compound, symmetry, method, remark, energy released on reaction with solid magnesium [eV per Mg atom]
Li4Hg3Sb, Im-3m, r2SCAN+rVV10, the crystal is unstable, 1.98
magnesium zirconium nitride Mg2Zr2N, P-3m1, vdW-DF-cx, -, 0.00